Simulation summary

* BeS2Zn (space group Pmn21, No. 31): DFT-r2SCAN C11 154 GPa, C12 32.3 GPa, C13 62.2 GPa, C22 171 GPa, C23 67.1 GPa, C33 131 GPa
* BaO8PtV2 (space group P-3, No. 147): DFT-r2SCAN n(Ba 5p) per atom summed over filled states 5.9, centre of gravity of the occupied Ba 5p states with respect to the top of the valence band -10.77 eV, n(Pt 5d) per atom summed over filled states 7.4, centre of gravity of the occupied Pt 5d states with respect to the top of the valence band -3.58 eV, n(V 3d) per atom summed over filled states 3.0, centre of gravity of the occupied V 3d states with respect to the top of the valence band -3.43 eV